| crystal | symmetry | method | energy above the convex hull [meV/atom] | cohesive energy E_c [eV/atom] | DOS at the Fermi level [per eV per atom] | unrenormalized Sommerfeld coefficient γ_0 [mJ/(mol K²)] | calculated density [g/cm3] |
|---|---|---|---|---|---|---|---|
| orthorhombic Nb3V2Mo | Cmmm, No. 65 | DFT-r2SCAN | 55 | 5.74 | 0.88 | 12.42 | 8.08 |